Computed values

## Ti3Zn2Ga4 in #12
r²SCAN results
unit cell volume (Z = 2): 273.2 Å³
volume per atom: 15.18 Å³